Calculated properties

BaMnP₂O₇ (space group P1̄) was studied in r²SCAN+U, where its unit cell volume equals 292.6 Å³ and its number of atoms in the cell equals 22. Zr₆Ta₃IrRh₂ (space group Cmmm) was studied in r2SCAN meta-GGA, where its unit cell volume (24 atoms) equals 454.9 Å³ and its volume per atom equals 18.95 Å³.